Computed values

According to r2SCAN meta-GGA, monoclinic Ca$_2$PtRhO$_6$ (001) in C2/m (outermost layer O, subsurface Pt) has a work function of 5.98 eV.
At the r2SCAN meta-GGA level, HfZr2SnC4 in P3m1 shows a lowest ω$_{opt}$(Γ) (< 0 if imaginary) of 65.54 cm^-1, an orientation-averaged phonon thermal conductivity at 300 K of 45.67 W/m·K, an in-plane (⊥ c) lattice thermal conductivity at 300 K of 58.02 W/m·K, a lattice contribution to the c-axis thermal conductivity at 300 K of 20.95 W/m·K and an average lattice thermal conductivity of the isotopically pure crystal at 300 K of 54.52 W/m·K.
At the HSE06+SOC level, n-type carriers in orthorhombic TiRuGe in Ima2 shows a thermoelectric power at 600 K and a carrier density of 1e+18 cm⁻³ of 4 μV K⁻¹, a thermoelectric power at 600 K and a carrier density of 1e+19 cm⁻³ of 4 μV K⁻¹, a thermoelectric power at 600 K and a carrier density of 1e+20 cm⁻³ of 4 μV K⁻¹ and a thermoelectric power at 600 K and a carrier density of 1e+21 cm⁻³ of -5 μV K⁻¹.
At the DFT-LDA level, rhombohedral Pb$_3$Si$_4$C$_2$Ge$_5$ in R3m shows an electronic DOS in a window of about ±0.4 eV centered on the Fermi energy of 0.212 states/eV per atom.
At the DFT-LDA level, cubic MoNiAl$_2$ in Fm$\bar{3}$m ((001) biaxial strain, ε = +2%) shows a lowest ω$_{opt}$(Γ) (< 0 if imaginary) of 172.2 cm^-1.
At the AM05 level, the (100) surface of ScSeS in P-1 (14.9 Å film) (remark: doubtful: it includes the strain energy of another functional's geometry) shows an E$_{surf}$ of 0.68 J m-2.
At the r2SCAN+rVV10 level, inverse spinel MgIn$_2$S$_4$ in Imma shows a calculated band-gap energy of 1.56 eV.
According to r2SCAN meta-GGA, orthorhombic TiRh$_4$Ir in Cmmm has a shortest Ti–Rh distance of 2.68 angstrom, a shortest Rh–Ir distance of 2.69 angstrom and a shortest Rh–Rh bond length of 2.70 angstrom.
At the SOGGA11 level, 2H-AgAlO$_2$ (+6.75% shear deformation between [0001] and [11$\bar{2}$0]) shows an energy relative to the unstrained structure of 1.684 meV/atom and a shearing stress (τ) of 0.736 GPa.
At the r2SCAN meta-GGA level, alpha-Zn$_2$V$_2$O$_7$ shows a constant-volume specific heat (Cv, 298 K) of 0.591 kJ/(kg K).
According to r2SCAN meta-GGA, PbAl2(SeO3)4 in P1 has a mean Bader charge on lead atoms of 1.54 e, a mean Bader charge on aluminum atoms of 2.61 e, a mean Bader charge on selenium atoms of 2.10 e and a mean Bader charge on oxygen atoms of -1.26 e.
According to r2SCAN meta-GGA, BaCrS2 in P4/nmm has a Pugh's ratio B/G of 2.09, a longitudinal sound velocity v$_L$ of 4.60 km s⁻¹, a transverse elastic wave velocity v$_t$ of 2.49 km s⁻¹, a Debye velocity of 2.78 km s⁻¹, a Θ$_D$ of 285 K and a minimum lattice thermal conductivity κ$_{min}$ of 0.63 W/m·K.